DFT results

According to DFT-r2SCAN, YCo4P3 (P4/mmm) has a unit-cell volume of 101.9 Å³ and a number of atoms in the cell of 8.